First-principles data

crystal  symmetry  method  site moments without 4f moments (Dy) [μB]  site moments without 4f moments (B) [μB]
DyCo12B6  R-3m  r2SCAN  -0.09  -0.06